{"compound": "magnesite (MgCO3)", "space_group": "R-3c", "method": "r2SCAN", "cell volume V (hexagonal axes) [Å³]": 279.3, "number of formula units Z": 6}
{"compound": "orthorhombic Zr4TaNbMo2N8", "space_group": "Fmm2", "method": "PET-MAD-S 1.6 (machine-learned potential)", "cell volume V [Å³]": 708.7, "number of formula units Z": 4, "volume per atom [Å³]": 11.07}
{"compound": "hexagonal Hf3Pb2C2", "space_group": "P-6m2", "method": "r2SCAN", "cell volume V (14 atoms) [Å³]": 259.4, "volume per atom [Å³]": 18.53}
{"compound": "triclinic Al(NO3)2F", "space_group": "P-1", "method": "r²SCAN+rVV10", "cell volume V [Å³]": 107.8, "number of formula units Z": 1, "volume per atom [Å³]": 10.78}